## PdAuCuZn (Pmmm)
r2SCAN results
volume of the conventional unit cell (4 atoms): 56.97 Å³

## Sr2Ca2Ge2S3 (R-3m)
r2SCAN+rVV10 results
conventional cell volume (hexagonal axes, Z = 3): 675.8 Å³